First-principles data

r2SCAN+rVV10 run on SbTeCl (P6₃mc, hexagonal) finished: calculated ΔE (lowest direct gap − fundamental gap, free-standing 1L) = 0.41 eV, IP of the freestanding monolayer = 6.30 eV, vacuum level offset ΔE_vac between the two sides of an isolated layer = 1.24 eV, calculated band gap increase from bulk to freestanding monolayer = 0.71 eV, net magnetic moment per unit area of a freestanding monolayer = 0 μB per nm²
r2SCAN+rVV10 run on 2H-tungsten telluride finished: calculated ΔE (lowest direct gap − fundamental gap, free-standing 1L) = 0.00 eV, IP of the freestanding monolayer = 4.88 eV, vacuum level offset ΔE_vac between the two sides of an isolated layer = 0.00 eV, calculated band gap increase from bulk to freestanding monolayer = 0.21 eV, net magnetic moment per unit area of a freestanding monolayer = 0 μB per nm²
r2SCAN+rVV10 run on Mg(HF)₂(BF₄)₂ (P2₁/c, monoclinic), orbitals: B F H Mg finished: calculated ΔE (lowest direct gap − fundamental gap, free-standing 1L) = 0.00 eV, IP of the freestanding monolayer = 10.17 eV, vacuum level offset ΔE_vac between the two sides of an isolated layer = 0.00 eV, calculated band gap increase from bulk to freestanding monolayer = 0.35 eV, net magnetic moment per unit area of a freestanding monolayer = 0 μB per nm²
r2SCAN+D4 run on aluminum arsenite (R3̄, rhombohedral) finished: calculated ΔE (lowest direct gap − fundamental gap, free-standing 1L) = 0.44 eV, IP of the freestanding monolayer = 6.14 eV, vacuum level offset ΔE_vac between the two sides of an isolated layer = 0.00 eV, calculated band gap increase from bulk to freestanding monolayer = 0.96 eV, net magnetic moment per unit area of a freestanding monolayer = 0 μB per nm²
rev-vdW-DF2 run on Ca₂PoBr₂ (R3̄m, rhombohedral) finished: calculated ΔE (lowest direct gap − fundamental gap, free-standing 1L) = 0.37 eV, IP of the freestanding monolayer = 5.45 eV, vacuum level offset ΔE_vac between the two sides of an isolated layer = 0.00 eV, calculated band gap increase from bulk to freestanding monolayer = 0.10 eV, net magnetic moment per unit area of a freestanding monolayer = 0 μB per nm²
r2SCAN+rVV10 run on LiCdI₃ (R3m, rhombohedral) finished: calculated ΔE (lowest direct gap − fundamental gap, free-standing 1L) = 0.28 eV, IP of the freestanding monolayer = 6.42 eV, vacuum level offset ΔE_vac between the two sides of an isolated layer = 1.56 eV, calculated band gap increase from bulk to freestanding monolayer = -0.28 eV, net magnetic moment per unit area of a freestanding monolayer = 0 μB per nm²